Computed values

Compound & Space group & Case & Method & Remark & Result \\
\hline
Ni$_7$CuN$_2$ & P4/mmm & - & DFT-r2SCAN & - & net magnetic moment 0.31 μB per atom \\
Ag2Cu2F7 & Fd-3m & - & DFT-r2SCAN & - & density 5.69 g/cm³ \\
Pt$_4$NiCu$_4$ & - & (001) slab, ≈7-Å-thick layer with the outermost Cu substituted by Au, indices in the ordered crystal's lattice basis & optPBE-vdW & doubtful & density of states within about 0.2 eV of the Fermi level 0.960 states/eV per atom \\
TiVGaC & P-3m1 & - & DFT-r2SCAN & - & bulk modulus 169 GPa \\
non-crystalline Zr–Y–Hf–O–N (24.8 at.% Zr, 7.4 at.% Y, 3.2 at.% Hf, 59.4 at.% O and 5.2 at.% N) & - & - & r2SCAN+rVV10 & a learned potential made the glass & density 5.84 g/cm³ \\
CaPtGe$_2$ & Immm & - & DFT-r2SCAN & - & plasma frequency 3.67 eV; rms Fermi velocity 5.88 ×10⁵ m/s; resistivity times mean free path 23.0 ×10⁻¹⁶ Ω m²; lowest plasma frequency 2.52 eV; highest plasma frequency 4.80 eV; resistivity times mean free path along best axis 14.6 ×10⁻¹⁶ Ω m² \\
RbAgIrF6 & C2 & - & DFT-r2SCAN & - & mean spins with what they induce (Ir) 1 μB \\
ScTaB$_3$ & Cmcm & - & DFT-r2SCAN & - & field gradient Vzz (Sc) 1.21 ×10²¹ V/m²; field gradient's asymmetry (Sc) 0.07; quadrupole coupling size (Sc) 6.43 MHz; highest NQR line (Sc) 1.38 MHz; field gradient Vzz (Ta) 14.8 ×10²¹ V/m²; field gradient's asymmetry (Ta) 0.17 \\
Y$_6$MoSb$_2$ & P-62m & - & r2SCAN+rVV10 & - & states at Fermi level with spin-orbit coupling 0.52 per eV per atom \\
Na$_2$CaOsO$_6$ & P2$_1$/c & - & DFT-r2SCAN & - & cohesive energy with spin-orbit coupling 4.71 eV/atom \\
F1 H2 K2 Rb1 & I4/mmm & under biaxial strain of +1.5% in the (001) plane, other dimensions fixed & DFT-PBEsol & - & lowest optical phonon at the zone centre (negative if imaginary) 61.66 cm⁻¹; mean electronic relative permittivity 2.576; long-wavelength refractive index (mean over directions) 1.605; birefringence (extraordinary less ordinary index) 0.002 \\
VRu$_8$ & I4/mmm & with the lattice vectors of VNi$_8$ & PBEsol+DMFT & - & calculated band gap 0.00 eV \\
Y2Ru3Al & R-3m & - & DFT-r2SCAN & - & plasma frequency 4.15 eV; rms Fermi velocity 4.44 ×10⁵ m/s; resistivity times mean free path 13.7 ×10⁻¹⁶ Ω m²; lowest plasma frequency 4.02 eV; highest plasma frequency 4.41 eV; resistivity times mean free path along best axis 13.5 ×10⁻¹⁶ Ω m² \\
InGa7O12 & P-1 & Mg on In's site & DFT-HSE06 & further charges may be stable & transition level above valence band (0/-1) 0.86 eV; transition level below conduction band (0/-1) 3.07 eV \\
Sc$_5$Bi & Cmmm & - & DFT-r2SCAN & - & wavelength (dip in reflectance) 500 nm; reflectance (dip in reflectance) 41 % \\
Ba2GaGeAs & Pmmn & - & r2SCAN+rVV10 & - & absorption of a small sphere in water (400 to 700 nm) 13 μm²/μm³; absorption of a small sphere in water (700 to 1350 nm) 6.2 μm²/μm³ \\